DFT results

formula & space group & functional & remark & result \\
\hline
BaPb3Ti2Nb2O12 & I4mm & PBEsol & - & conventional cell volume (Z = 2) 509.9 Å³; volume per atom 12.75 Å³ \\
manganese antimonate (MnSb2O6) & P321, no. 150 & HSE06 & - & volume of the unit cell (Z = 3) 319.1 Å³ \\
cubic uranium nitride & - & r2SCAN & doubtful & cell volume (Z = 4) 116.6 Å³ \\
ordered K2.5Na2.5GaO4 & Pmc2_1, no. 26 & r2SCAN & - & unit cell volume (40 atoms) 621.2 Å³ \\
Y2Ti3MoO12 & P21 & r2SCAN & - & cell volume 411.1 Å³; number of atoms in the cell 36 \\
MgZn2CdO4 & Pmmm, no. 47 & PBEsol & - & cell volume V 84.32 Å³; number of formula units Z 1; volume per atom 10.54 Å³ \\
chalcopyrite AgInSe2 & I-42d & OFR2 & - & unit cell volume (Z = 4) 438.7 Å³ \\
dimolybdenum nitride (Mo2N) & P-31m, no. 162 & r2SCAN & - & unit cell volume 109.7 Å³; number of formula units Z 3; volume per atom 12.19 Å³ \\
BaGe2S5 & Fd-3m, no. 227 & r2SCAN & - & unit cell volume 3416 Å³; number of formula units Z 16; volume per atom 26.69 Å³ \\
Y3CuO6 & P-1 & r2SCAN+U & - & volume of the unit cell 128.8 Å³; number of atoms in the cell 10 \\
Li6YBi3 & P-3m1, no. 164 & r2SCAN & - & volume of the conventional unit cell 215.8 Å³; number of atoms in the cell 10 \\
YScAl2O6 & P-3m1 & SevenNet-0 (machine-learned potential) & - & unit cell volume 113.3 Å³; number of atoms in the cell 10; volume per atom 11.33 Å³ \\
HfAgGa & P-6m2, no. 187 & SCAN+rVV10 & - & unit cell volume (Z = 1) 51.80 Å³; volume per atom 17.27 Å³ \\
wurtzite gallium phosphide & P6_3mc, no. 186 & PBE+D4 & - & conventional cell volume (4 atoms) 80.85 Å³ \\
AgCd2AlS4 & Pmn2_1, no. 31 & r2SCAN+rVV10 & - & unit cell volume (Z = 2) 367.8 Å³; volume per atom 22.99 Å³ \\
LiTi2N3 & Cmcm & PBE & - & unit cell volume (Z = 4) 270.7 Å³; volume per atom 11.28 Å³ \\